DFT results

Q: What does r2SCAN+D3(BJ) give for 1T-PdS2 (space group P-3m1)?
A: The volume of the conventional unit cell is 52.25 Å³, the number of atoms in the cell is 3 and the volume per atom is 17.42 Å³.

Task: estimate the optB88-vdW result for rock-salt MgS.
Answer: unit cell volume 141.2 Å³ and number of atoms in the cell 8

Task: estimate the MACE-MPA-0 (machine-learned potential) result for PdRu2Hf3 (space group P4/mmm).
Answer: unit cell volume (6 atoms) 105.3 Å³

Task: estimate the r2SCAN result for Ni2LiSi2 (space group Pbcm).
Answer: unit cell volume 240.2 Å³, number of atoms in the cell 20 and volume per atom 12.01 Å³